Calculated properties

1. monoclinic Sr11Mg2Si10 (space group C2/m): r²SCAN electrons outside the atoms per formula unit 0.37
2. cubic Sc4IrZn (space group F-43m): r²SCAN electrons outside the atoms per formula unit 0.23
3. CaY2Si2 (space group P4/mbm): r²SCAN electrons outside the atoms per formula unit 0.28
4. tetragonal MgHfZr (space group P4/nmm): r²SCAN electrons outside the atoms per formula unit 0.03
5. monoclinic Cs3IBr (space group P21/m): r²SCAN+rVV10 electrons outside the atoms per formula unit 0.23
6. cubic Y3Ni6Al2 (space group Im-3m): r²SCAN electrons outside the atoms per formula unit 0.10
7. tetragonal Rb5Au2I (space group I4/mcm): r²SCAN electrons outside the atoms per formula unit 0.16
8. hexagonal Sr5P3 (space group P63/mcm): r²SCAN+rVV10 electrons outside the atoms per formula unit 0.39
9. cubic La12Ir6Sn (space group Im-3): r²SCAN electrons outside the atoms per formula unit 0.62